First-principles data

GGA-PBEsol run on Fe2In (space group P-3m1) finished: cell volume (3 atoms) = 42.06 Å³